Computed values

r²SCAN run on Ti2ZnB2 in Pmmm finished: total spin moment = 0.00 μB per formula unit
r²SCAN run on chalcopyrite copper indium disulfide in I-42d finished: total spin moment = 0.00 μB per formula unit
r²SCAN run on CeGdCuO4 in Cmcm (remark: another spin order may be lower) finished: total spin moment = 7.55 μB per formula unit
r²SCAN run on YIn3O6 in R-3 finished: total spin moment = 0.00 μB per formula unit
r²SCAN run on half-Heusler CuCdSb finished: total spin moment = 0.00 μB per formula unit
r2SCAN+U+rVV10 run on CuNOF4 in I4cm finished: total spin moment = 0.00 μB per formula unit
r²SCAN run on CrVO4-type indium(III) phosphate finished: total spin moment = 0.00 μB per formula unit
r²SCAN run on Ti5Ir4In in P4/mmm finished: total spin moment = 0.16 μB per formula unit
r2SCAN+rVV10 run on InV3O9 in C2/c finished: total spin moment = 0.00 μB per formula unit
HSE run on CaLaRu2O6 in Fm-3m (remark: another spin order may be lower) finished: total spin moment = 3.0 μB per formula unit
AM05 run on ZrVCoSi2 in I-4m2 (remark: another spin order may be lower) finished: total spin moment = 2.00 μB per formula unit
r2SCAN+rVV10 run on Co2Pt3Ni4 in C2/m finished: total spin moment = 8.33 μB per formula unit
r²SCAN run on OsGe in P213 finished: total spin moment = 0.00 μB per formula unit
r²SCAN run on ZrCuAl4 in I4/mmm finished: total spin moment = 0.00 μB per formula unit
r2SCAN-L run on NpPd2Si2 in I4/mmm (remark: not the ground state) finished: total spin moment = 3.80 μB per formula unit
r2SCAN+rVV10 run on MgHg10TcSe4S8 in P1 finished: total spin moment = 0.00 μB per formula unit
r2SCAN+rVV10 run on Rb2Te2S in Cc finished: total spin moment = 0.00 μB per formula unit
r²SCAN run on ZrNbMn2Ge2 in P4mm (remark: another spin order may be lower) finished: total spin moment = 4.71 μB per formula unit
r2SCAN+rVV10 run on Ba3Zr2S7 in Cmcm finished: total spin moment = 0.00 μB per formula unit
HSE run on Gd2O3 in R-3c (remark: other calculations of this phase find no net moment) finished: total spin moment = 14.0 μB per formula unit
GGA-PBEsol run on Zr2TiCo3NiSn3 in P3m1 (remark: the magnetic order is undecided) finished: total spin moment = 1.0 μB per formula unit
r²SCAN run on Rh3NiGa2 in P-3m1 finished: total spin moment = 1.83 μB per formula unit
r²SCAN run on Co21Ga2B6 in Fm-3m finished: total spin moment = 25.96 μB per formula unit
r²SCAN run on Zr4AlGe7 in I-4m2 finished: total spin moment = 0.00 μB per formula unit